Simulation summary

α-Al2O3 (space group R-3c), C on Al's site next to Si on Al's site / hybrid DFT (HSE06) / complex binding energy (C_Al^+2 + Si_Al^+1 -> (C_Al-Si_Al)^+3, positive if bound) -0.13 eV / complex binding energy (C_Al^+1 + Si_Al^+1 -> (C_Al-Si_Al)^+2, positive if bound) 0.40 eV / complex binding energy (C_Al^0 + Si_Al^+1 -> (C_Al-Si_Al)^+1, positive if bound) 0.76 eV / complex binding energy (C_Al^-1 + Si_Al^+1 -> (C_Al-Si_Al)^0, positive if bound) 1.06 eV